{"formula": "rhombohedral TiVO2", "sg": "R-3m", "xc": "DFT-r2SCAN", "volume [Å³/atom]": 10}
{"formula": "quartz (silica)", "sg": "P3121", "case": "+2.4% biaxial strain in the (0001) plane", "measured": "unstrained SiO2 (low quartz, P3121): thermal conductivity = 6.5 W/(m K) (single crystal, in the basal plane, 298 K); unstrained SiO2 (quartz, P3121): thermal conductivity = 9 W/(m K), thermal conductivity = 13 W/(m K) (single crystal, along c, 298 K)", "xc": "DFT-PBEsol", "lowest optical phonon at the zone centre (negative if imaginary) [cm⁻¹]": 104.6, "mean lattice thermal conductivity at 300 K [W/(m K)]": 3.304, "lattice thermal conductivity across the c axis at 300 K [W/(m K)]": 2.921, "lattice thermal conductivity along the c axis at 300 K [W/(m K)]": 4.069, "mean lattice thermal conductivity at 300 K with a single isotope of each element [W/(m K)]": 3.310}
{"formula": "CdSb4Se7", "sg": "P-3m1", "xc": "G0W0 with spin-orbit coupling", "calculated band gap [eV]": 0.4}
{"formula": "fcc copper", "measured": "electron–phonon coupling constant = 0.13 (tunnelling)", "xc": "DFT-PBEsol", "electron-phonon coupling constant λ": 0.118, "electrons' mean free path at 300 K [nm]": 40.29}